First-principles data

| formula | space group | method | remark | result |
|---|---|---|---|---|
| CsRbSnI6 | P42/mmc, No. 131 | vdW-DF2 | - | unit cell volume 863.5 Å³; number of atoms in the cell 18 |
| LaNbO4 | C2/m, No. 12 | DFT-r2SCAN | - | unit cell volume (Z = 4) 402.8 Å³ |
| ZrTi2C | Cmmm, No. 65 | DFT-PBEsol | - | unit cell volume 123.5 Å³; number of atoms in the cell 8 |
| ZnAlSbTe | Pmm2, No. 25 | r2SCAN+rVV10 | - | unit cell volume 114.8 Å³; number of formula units Z 1 |
| Fe2NiPd | Cmmm, No. 65 | PET-OMat-S (machine-learned potential) | - | unit cell volume 100.7 Å³; number of atoms in the cell 8 |
| Hf2InC | R3m, No. 160 | PET-OMAD-S (machine-learned potential) | - | unit cell volume (hexagonal axes, Z = 3) 207.2 Å³ |
| Pd2Au8InSn | P-1, No. 2 | PET-OMat-S (machine-learned potential) | - | unit cell volume (12 atoms) 218.0 Å³ |
| ScWN3 | C2/c, No. 15 | MS2 | - | unit cell volume (Z = 8) 557.6 Å³ |
| TiSi | Fm-3m, No. 225 | DFT-r2SCAN | - | unit cell volume (Z = 4) 131.8 Å³ |
| Ta2W3Ti2 | R-3m, No. 166 | DFT (LDA) | - | unit cell volume (hexagonal axes, 21 atoms) 331.9 Å³; volume per atom 15.80 Å³ |
| ZnPd2Cu | Fm-3m | DFT (LDA) | - | unit cell volume 204.5 Å³; number of atoms in the cell 16; volume per atom 12.78 Å³ |
| ScPt3Al2 | P4/mmm | DFT-r2SCAN | - | unit cell volume (Z = 1) 92.55 Å³ |
| ordered In0.5Ga0.5N | P-4m2, No. 115 | PET-MAD-S 1.6 (machine-learned potential) | - | unit cell volume 53.45 Å³; number of atoms in the cell 4; volume per atom 13.36 Å³ |
| Sc2O | I41/amd | DFT-r2SCAN | - | unit cell volume 186.1 Å³; number of formula units Z 4 |
| ZrRh2Zn | Fm-3m | r2SCAN+D3(BJ)-ATM | - | unit cell volume (Z = 4) 243.4 Å³ |
| Sr3MgCd3La | I4/mmm, No. 139 | DFT-r2SCAN | - | unit cell volume 1049 Å³; number of formula units Z 4 |
| ordered LuSBr0.5I0.5 | Pmm2, No. 25 | HSE06+D3(BJ) | - | unit cell volume (6 atoms) 172.0 Å³ |
| Rb2ZrO3 | Pnma | r2SCAN+rVV10 | - | unit cell volume 461.5 Å³; number of formula units Z 4 |
| InNiF6 | R-3, No. 148 | DFT-PBEsol | doubtful | unit cell volume (hexagonal axes) 301.8 Å³; number of atoms in the cell 24 |
| CaMg2S3 | P-3m1, No. 164 | PBEsol+D3 | - | unit cell volume 113.5 Å³; number of atoms in the cell 6; volume per atom 18.91 Å³ |
| KTi4As3O2 | P4/mmm, No. 123 | DFT-r2SCAN | - | unit cell volume (Z = 1) 179.9 Å³ |
| As2Se5 | Ama2 | r2SCAN+rVV10 | - | unit cell volume 819.3 Å³; number of atoms in the cell 28 |
| CuScTe2 | I-42d, No. 122 | HISS | - | unit cell volume (Z = 4) 492.4 Å³ |
| HgSiNAs | P3m1, No. 156 | DFT-PBE | - | unit cell volume (4 atoms) 77.42 Å³ |
| Pb3MgNb2O9 | C2/m | DFT-r2SCAN | - | unit cell volume (30 atoms) 397.5 Å³ |
| HfPtS4 | P2/m | PBE+D3(BJ) | - | unit cell volume 118.5 Å³; number of formula units Z 1 |
| Al2NP | Pmc21 | DFT-PBE | - | unit cell volume 120.0 Å³; number of formula units Z 2 |
| Sc6IrO12 | R-3, No. 148 | DFT-r2SCAN | - | unit cell volume (hexagonal axes, Z = 3) 644.1 Å³; volume per atom 11.30 Å³ |
| NiCo2SiGe | P-6m2, No. 187 | PET-OMat-S (machine-learned potential) | - | unit cell volume (Z = 1) 61.96 Å³ |
| MoCu2Ru2Ni3 | Pmm2, No. 25 | DFT-HSE06 | - | unit cell volume (Z = 1) 98.10 Å³ |
| VCoNi2 | Amm2, No. 38 | DFT-r2SCAN | - | unit cell volume 174.4 Å³; number of formula units Z 4 |
| NbWSSe3 | P3m1, No. 156 | optPBE-vdW | - | unit cell volume (6 atoms) 129.9 Å³ |